Formula	Theory	Remark	Result
monolayer GeS in contact with Ti(11-20)	r2SCAN+rVV10	the sheet didn't stay whole	unrelaxed work of separation W_sep 8.69 J/m^2; out-of-plane spacing between the 2D layer and the electrode -0.00745 angstrom; WF of the contact 3.35 eV; VL shift on addition of the two-dimensional layer 1.32 eV
monolayer MoS2 in contact with Ru(11-20)	r2SCAN+rVV10	the sheet didn't stay whole	unrelaxed work of separation W_sep 2.23 J/m^2; out-of-plane spacing between the 2D layer and the electrode 1.94 angstrom; WF of the contact 4.45 eV; VL shift on addition of the two-dimensional layer 0.612 eV
monolayer SnSe in contact with Mo(100)	r2SCAN+rVV10	the sheet didn't stay whole	unrelaxed work of separation W_sep 4.20 J/m^2; out-of-plane spacing between the 2D layer and the electrode 1.87 angstrom; WF of the contact 3.91 eV; VL shift on addition of the two-dimensional layer 0.357 eV
monolayer HfS2 in contact with Au(111)	r2SCAN+rVV10	-	unrelaxed work of separation W_sep 0.538 J/m^2; out-of-plane spacing between the 2D layer and the electrode 2.81 angstrom; WF of the contact 5.30 eV; VL shift on addition of the two-dimensional layer -0.174 eV
monolayer SnS2 in contact with PtTe	r2SCAN+rVV10	-	unrelaxed work of separation W_sep 0.271 J/m^2; out-of-plane spacing between the 2D layer and the electrode 3.399 angstrom; WF of the contact 4.789 eV; VL shift on addition of the two-dimensional layer 0.409 eV
monolayer PtTe2 in contact with Cu(110)	r2SCAN+rVV10	-	unrelaxed work of separation W_sep 1.337 J/m^2; out-of-plane spacing between the 2D layer and the electrode 2.40 angstrom; WF of the contact 4.476 eV
monolayer α-In2Se3 (tetrahedral In down) in contact with Co(0001)	r2SCAN+rVV10	the sheet didn't stay whole	unrelaxed work of separation W_sep 2.124 J/m^2; out-of-plane spacing between the 2D layer and the electrode 2.092 angstrom; WF of the contact 5.129 eV; VL shift on addition of the two-dimensional layer 0.133 eV
monolayer PtS2 in contact with TiN(100)	r2SCAN+rVV10	-	unrelaxed work of separation W_sep 1.364 J/m^2; out-of-plane spacing between the 2D layer and the electrode 2.571 angstrom; WF of the contact 2.847 eV; VL shift on addition of the two-dimensional layer 2.073 eV
monolayer PtS2 on W(110)	r2SCAN+rVV10	the sheet didn't stay whole	unrelaxed work of separation W_sep 2.524 J/m^2; out-of-plane spacing between the 2D layer and the electrode 2.14 angstrom; WF of the contact 4.905 eV; VL shift on addition of the two-dimensional layer 0.482 eV
monolayer TiS3 in contact with Cu(111)	r2SCAN+rVV10	the sheet didn't stay whole	unrelaxed work of separation W_sep 1.928 J/m^2; out-of-plane spacing between the 2D layer and the electrode 2.152 angstrom; WF of the contact 4.865 eV; VL shift on addition of the two-dimensional layer 0.206 eV
monolayer GaTe in contact with Ti(10-10)	r2SCAN+rVV10	the sheet didn't stay whole	unrelaxed work of separation W_sep 4.231 J/m^2; out-of-plane spacing between the 2D layer and the electrode 1.564 angstrom; WF of the contact 3.727 eV; VL shift on addition of the two-dimensional layer 1.084 eV
monolayer arsenene in contact with Bi(0001)	r2SCAN+rVV10	-	unrelaxed work of separation W_sep 0.314 J/m^2; out-of-plane spacing between the 2D layer and the electrode 3.02 angstrom; WF of the contact 4.01 eV; VL shift on addition of the two-dimensional layer 0.112 eV
monolayer WSSe (S side down) in contact with 1T-TaSe2	r2SCAN+rVV10	-	unrelaxed work of separation W_sep 0.294 J/m^2; out-of-plane spacing between the 2D layer and the electrode 3.357 angstrom; WF of the contact 4.827 eV
monolayer PdS2 in contact with Ca2N	r2SCAN+rVV10	the sheet didn't stay whole	unrelaxed work of separation W_sep 2.195 J/m^2; out-of-plane spacing between the 2D layer and the electrode 2.431 angstrom; WF of the contact 3.588 eV; VL shift on addition of the two-dimensional layer 0.901 eV
monolayer antimonene in contact with Ga(010)	r2SCAN+rVV10	the sheet didn't stay whole	unrelaxed work of separation W_sep 1.13 J/m^2; out-of-plane spacing between the 2D layer and the electrode 2.46 angstrom; WF of the contact 4.81 eV; VL shift on addition of the two-dimensional layer -0.543 eV
monolayer phosphorene in contact with TiSe2	r2SCAN+rVV10	-	unrelaxed work of separation W_sep 0.306 J/m^2; out-of-plane spacing between the 2D layer and the electrode 3.37 angstrom; WF of the contact 5.50 eV; VL shift on addition of the two-dimensional layer -0.298 eV
monolayer Sb2Te3 in contact with Al(110)	r2SCAN+rVV10	-	unrelaxed work of separation W_sep 0.748 J/m^2; out-of-plane spacing between the 2D layer and the electrode 2.52 angstrom; WF of the contact 4.11 eV
monolayer GaTe in contact with IrO2(110)	r2SCAN+rVV10	-	unrelaxed work of separation W_sep 0.634 J/m^2; out-of-plane spacing between the 2D layer and the electrode 2.106 angstrom; WF of the contact 5.987 eV; VL shift on addition of the two-dimensional layer -1.238 eV